Computed values

We ran SOGGA on La<sub>3</sub>In<sub>3</sub>Se<sub>2</sub>S<sub>4</sub> in P1, no. 1 and found that its enthalpy of formation is -1.30 eV/atom.
We ran DFT-r2SCAN on CaLa<sub>4</sub>Mg<sub>2</sub> in R-3m, no. 166 and found that its enthalpy of formation is -0.03 eV/atom.